Calculated properties

[r2SCAN+U] orthorhombic Fe1 Mg14 O16 Zn1 (space group Pmmm): net magnetization = 0.00 μB per atom
[r2SCAN+U] triclinic Co1 Fe4 Mo5 O30 Sr10 (space group P1): net magnetization = 0.26 μB per atom
[r²SCAN] TiCoB4 (space group Pbam): net magnetization = 0.00 μB per atom
[r²SCAN] Ca2Fe2C3 (space group C2/m): net magnetization = 0.00 μB per atom
[r²SCAN] tetragonal As2 Ba1 V2 (space group I4/mmm): net magnetization = 0.00 μB per atom
[r2SCAN+rVV10] tetragonal In1 N1 Sc1 (space group P4/nmm): net magnetization = 0.00 μB per atom
[r2SCAN+U+rVV10] tetragonal Br5 Co1 Cs3 (space group I4/mcm): net magnetization = 0.33 μB per atom
[r²SCAN] monoclinic O5 Sr3 Zn2 (space group C2): net magnetization = 0.00 μB per atom
[r²SCAN] NaSrCa2Nb4O12 (space group Pmmn): net magnetization = 0.00 μB per atom
[r²SCAN] orthorhombic Ga4 Ti11 Zn9 (space group Cmmm): net magnetization = 0.03 μB per atom
[r²SCAN] triclinic B2 O5 Tl2 Zn1 (space group P-1): net magnetization = 0.00 μB per atom
[HSE06] trigonal Co1 Pd1 (space group P-3m1): net magnetization = 1.17 μB per atom; vs expt.: Co1 Pd1 (Fm-3m): saturation moment per atom 1.16 μB (extrapolated to 0 K and infinite field, magnetic induction)
[r2SCAN+rVV10] trigonal Br6 K1 Na1 Tc1 (space group P-31c): net magnetization = 0.00 μB per atom
[r2SCAN+U+rVV10] TlCdMnCl5 (space group C2/c): net magnetization = 0.00 μB per atom
[r²SCAN] monoclinic Na3 Pa2 Se6 Zr1 (space group C2/m): net magnetization = 0.00 μB per atom
[r²SCAN] Cu2P3O10 (space group P21/m): net magnetization = 0.20 μB per atom
[r2SCAN+U] triclinic F5 Ni3 O1 (space group P1): net magnetization = 0.00 μB per atom
[r²SCAN] monoclinic Co2 La4 Sn5 (space group C2/m): net magnetization = 0.00 μB per atom
[r2SCAN+U] orthorhombic Ba1 F4 Ni1 (space group Cmc21): net magnetization = 0.00 μB per atom
[r2SCAN+U] orthorhombic Ac2 Np1 O6 (space group Pnnm): net magnetization = 0.11 μB per atom
[PBEsol] tetragonal Br1 Cl5 Tl2 V1 (space group I4mm): net magnetization = 0.11 μB per atom
[r2SCAN+U+rVV10] BiCoGaO6 (space group P321): net magnetization = 0.00 μB per atom
[r²SCAN] cubic Cd3 V1 (space group Pm-3m), [110] axis strained uniaxially by -1% (remark: not the ground state): net magnetization = 0.76 μB per atom
[r²SCAN] monoclinic LaTaO4: net magnetization = 0.00 μB per atom
[r²SCAN] tetragonal Cl4 Mn1 Rb2 (space group I4/mmm) (remark: not the ground state): net magnetization = 0.71 μB per atom
[r²SCAN] trigonal Hf1 N3 Y2 (space group P-3m1): net magnetization = 0.00 μB per atom
[r²SCAN] orthorhombic Nb1 Ru5 V6 (space group Cmmm): net magnetization = 0.16 μB per atom
[r2SCAN+rVV10] trigonal Au4 Cl1 P1 (space group P-3): net magnetization = 0.00 μB per atom
[r2SCAN+U] orthorhombic O3 V2 (space group Iba2): net magnetization = 0.00 μB per atom
[r2SCAN+U] orthorhombic Fe1 Mg30 Mn1 O32 (space group Pmmm): net magnetization = 0.02 μB per atom
[HSE06] triclinic Co2 Fe1 Mn4 Pd4 Pt1 (space group P1), 2/2 superlattice (remark: not the ground state): net magnetization = 2.12 μB per atom
[r²SCAN] tetragonal Ba1 Ge1 Li2 S4 (space group I-42m): net magnetization = 0.00 μB per atom